First-principles data

Within r²SCAN+rVV10, triclinic TaRuBiO7 [P-1, #2] is found to have a cell volume of 252.2 Å³ and a number of formula units Z of 2.

Within r2SCAN, L21 InCo2Fe is found to have a unit cell volume of 210.2 Å³, a number of atoms in the cell of 16 and a volume per atom of 13.14 Å³.

orthorhombic NbHf2VO8 [Cmm2, #35] was studied in r2SCAN, where its conventional cell volume (Z = 2) equals 282.2 Å³ and its volume per atom equals 11.76 Å³.

Within r2SCAN, cubic Nb12As3P [Fm-3, #202] is found to have a unit cell volume of 1063 Å³ and a number of formula units Z of 4.

Within r2SCAN, monoclinic BiCdAg [C2/m, #12] is found to have a unit cell volume of 305.4 Å³ and a number of formula units Z of 4.

MgSiTeO6 [P-31c] was studied in HSE06, where its unit cell volume (Z = 2) equals 184.1 Å³.

BeGeP2 [I-42d] was studied in HSE06, where its unit cell volume equals 278.1 Å³ and its number of atoms in the cell equals 16.

alpha-Ti [P63/mmc] was studied in MACE-MPA-0 (machine-learned potential), where its volume of the unit cell (2 atoms) equals 34.55 Å³ and its volume per atom equals 17.28 Å³.